Simulation summary

EAM (force field) run on trigonal AgCuAl₃ [P3m1, no. 156] finished: volume of the unit cell = 85.81 Å³, number of atoms in the cell = 5
PBEsol run on hexagonal BaAgBi [P6₃/mmc, no. 194] finished: volume of the conventional unit cell = 191.6 Å³, number of formula units Z = 2
r²SCAN run on monoclinic HfNb₅B₆ [C2/m, no. 12] finished: unit cell volume (24 atoms) = 299.8 Å³, volume per atom = 12.49 Å³
r²SCAN run on B1 tantalum carbide finished: volume of the unit cell = 88.83 Å³, number of formula units Z = 4
PBE run on trigonal SnSi₃ [P3m1, no. 156] finished: unit cell volume = 95.71 Å³, number of formula units Z = 1
r²SCAN run on tetragonal V₂Co₃Sn₂ [I4/mmm, no. 139] finished: cell volume = 220.4 Å³, number of atoms in the cell = 14, volume per atom = 15.74 Å³
MACE-MPA-0 (machine-learned potential) run on tetragonal Cs₂Li₂OIBr [I4mm, no. 107] finished: unit cell volume (Z = 2) = 426.1 Å³
PBEsol run on orthorhombic ScBa₂Cu₃O₇ [Pmmm, no. 47] finished: cell volume V = 162.3 Å³, number of formula units Z = 1
r²SCAN run on monoclinic BiB₂AsO₆ [Pc, no. 7] finished: conventional cell volume = 270.4 Å³, number of formula units Z = 2
SevenNet-0 (machine-learned potential) run on Ag6TeSe6 [R-3m] finished: unit cell volume (hexagonal axes, Z = 3) = 968.5 Å³
PET-OMat-S (machine-learned potential) run on Fe2Pt3Ni3 [P-4m2] finished: unit-cell volume = 103.0 Å³, number of formula units Z = 1
AM05 run on Ba2V2Se2OF2 [I4/mmm] (remark: not the ground state) finished: unit cell volume = 326.5 Å³, number of formula units Z = 2, volume per atom = 18.14 Å³